Computed values

Q: What does DFT (r2SCAN) give for YSc$_3$O$_6$ in P2$_1$/m?
A: The vibrational entropy S$_{vib}$ at T = 50 K is 5 J/(mol K), the vibrational entropy S$_{vib}$ at T = 100 K is 29 J/(mol K), the vibrational entropy S$_{vib}$ at T = 200 K is 101 J/(mol K), the vibrational entropy S$_{vib}$ at T = 298 K is 169 J/(mol K), the vibrational entropy S$_{vib}$ at T = 600 K is 320 J/(mol K) and the vibrational entropy S$_{vib}$ at T = 1000 K is 442 J/(mol K).

Q: What does DFT (r2SCAN) give for CoRh in Pmma?
A: The energy above the hull (EAH) is 32 meV atom⁻¹, the E$_{coh}$ is 5.08 eV per atom, the electronic density of states at the Fermi level N(E$_F$) is 0.75 per eV per atom, the Sommerfeld constant without mass enhancement is 3.54 mJ/(mol K²) and the density ρ is 10.69 g/cc.

Task: estimate the r2SCAN, harmonic, at constant volume result for Hf$_5$Zr$_4$ in P6$_3$/mcm.
Answer: harmonic phonon specific heat C$_{ph}$ at 298 K using the r2SCAN functional 217.8 J/(mol K)

Q: What does DFT (r2SCAN) give for LaTeF in P4/nmm?
A: The entropy at 298.15 K is 112.86 J/(mol K).

Q: What does ab initio molecular dynamics (r2SCAN, at a learned potential's melting point) give for Ti5GaSb3 in P63/mcm?
A: The melting enthalpy ΔH$_m$ from first-principles molecular dynamics is 293.4 kJ/mol, the volume change on melting is 12.8 %, the volume of the solid at the calculated melting point from ab initio molecular dynamics is 19.31 Å3/atom, the AIMD liquid density at the calculated melting point is 5.71 g/cc, the average atomic diffusion coefficient in the melt at the calculated melting point (AIMD) is 1.7 10⁻⁵ cm²/s and the DFT-MD melt DOS(E$_F$) at the computed melting point is 1.03 per eV and atom.

Task: estimate the r2SCAN+rVV10 result for Sm$_3$TiSb$_5$ in P6$_3$/mcm (remark: 4f levels left out).
Answer: energy above the hull (EAH) 44 meV atom⁻¹, electronic density of states at the Fermi level N(E$_F$) 0.35 per eV per atom, Sommerfeld constant without mass enhancement 7.38 mJ/(mol K²), density ρ 7.92 g/cc and DFT+SOC formation energy -1.070 eV per atom

Task: estimate the r2SCAN+U result for Mg$_2$Ta$_2$VO$_8$ in C2/c.
Answer: vibrational entropy S$_{vib}$ at T = 50 K 12 J/(mol K), vibrational entropy S$_{vib}$ at T = 100 K 49 J/(mol K), vibrational entropy S$_{vib}$ at T = 200 K 143 J/(mol K), vibrational entropy S$_{vib}$ at T = 298 K 229 J/(mol K), vibrational entropy S$_{vib}$ at T = 600 K 420 J/(mol K) and vibrational entropy S$_{vib}$ at T = 1000 K 577 J/(mol K)

Task: estimate the r2SCAN+rVV10 result for glassy Si$_{0.72}$B$_{0.28}$O$_{0.726}$N$_{0.756}$ (remark: a learned potential made the glass).
Answer: vibrational entropy at 300 K 1.35 k_B per atom and ZPE 116 meV atom⁻¹